| Crystal | Space group | Functional | Entropy of lattice vibrations at 50 K [J/(mol K)] | Entropy of lattice vibrations at 100 K [J/(mol K)] | Entropy of lattice vibrations at 200 K [J/(mol K)] | Entropy of lattice vibrations at 298 K [J/(mol K)] | Entropy of lattice vibrations at 600 K [J/(mol K)] | Entropy of lattice vibrations at 1000 K [J/(mol K)] |
|---|---|---|---|---|---|---|---|---|
| In₂NiCa | Cmcm, orthorhombic | r²SCAN | 18.8 | 58.4 | 117.2 | 154.8 | 223.2 | 274.0 |